Calculated properties

cadmium zinc oxide CdZn₂O₃ [Cm, no. 8] by CHGNet 0.3.0 (machine-learned potential) → cell volume (Z = 4) 331.7 Å³